| crystal | space group | functional | result |
|---|---|---|---|
| γ′-Ni3Al | - | optB86b-vdW | unit cell volume (Z = 1) 44.41 Å³ |
| Sc2Al3Si2 | C2/m, monoclinic | SevenNet-0 (machine-learned potential) | cell volume V (Z = 2) 242.8 Å³; volume per atom 17.34 Å³ |
| SrCa2Ni2 | C2/c | DFT (r2SCAN) | volume of the unit cell (Z = 4) 559.0 Å³ |
| MgCdSe2 | R3m, rhombohedral | DFT (r2SCAN) | conventional cell volume (hexagonal axes) 661.6 Å³; number of formula units Z 6 |